First-principles data

beta-GaAlO3 by r2SCAN => Δa/a (%) per 1% ΔV/V 0.42, percent change in lattice parameter b per 1% change in volume 0.33, % change in c per 1% change in cell volume 0.27